Simulation summary

r2SCAN predicts that Y2ScZnN (P4/mmm) has a N quadrupolar coupling constant C_Q (absolute value) of 0.332 MHz and a position of the highest-frequency peak in the nitrogen NQR spectrum of 0.249 MHz.